Computed values

r2SCAN predicts that RuNi5 [#38] (remark: another spin order may be lower) has a magnetic moment per formula unit of 4.79 μB.

r2SCAN gives antifluorite lithium oxide a magnetic moment of 0.00 μB/formula unit.

r2SCAN0 predicts that YLF (LiYF4) [#125] has a total spin moment of 0.00 μB/formula unit.

r2SCAN+D4 gives GeSi4H2 [#156] a total magnetic moment per formula unit of 0.00 μB.